Q: What does mBEEF give for LaRhAsO (P4/nmm, tetragonal)?
A: The unit cell volume (8 atoms) is 144.8 Å³ and the volume per atom is 18.10 Å³.

Q: What does r2SCAN+rVV10 give for Ca4BiSe2Br (Cmmm, orthorhombic)?
A: The cell volume (16 atoms) is 459.4 Å³.

Q: What does PET-OMAD-S (machine-learned potential) give for IrCuAl (F-43m, cubic)?
A: The volume of the conventional unit cell (Z = 4) is 178.5 Å³ and the volume per atom is 14.87 Å³.

Q: What does BLYP give for hexagonal WC (P-6m2)?
A: The volume of the conventional unit cell is 21.78 Å³ and the number of formula units Z is 1.

Task: estimate the PET-OMAD-S (machine-learned potential) result for CaAuInGa (C2/m, monoclinic).
Answer: volume of the unit cell 338.0 Å³ and number of formula units Z 4

Q: What does DFT-PBE give for MgZnSe2 (R3m)?
A: The cell volume (hexagonal axes, 12 atoms) is 311.9 Å³.

Q: What does SevenNet-l3i5 (machine-learned potential) give for Zr2NbSi2 (P4/mbm, tetragonal)?
A: The unit cell volume (10 atoms) is 179.0 Å³.

Q: What does DFT-PBEsol give for MnRuNiAl (F-43m, cubic)?
A: The conventional cell volume (Z = 4) is 198.6 Å³.